Cu3 Ta4 [P6/mmm] by PET-MAD-S 1.6 (machine-learned potential) => minimum optical phonon frequency ω<sub>min</sub> at the Γ point (imaginary modes negative) 110.3 cm^-1
lithium thioantimonate [P-43m] by PBEsol+D3(BJ) => computed band gap 1.21 eV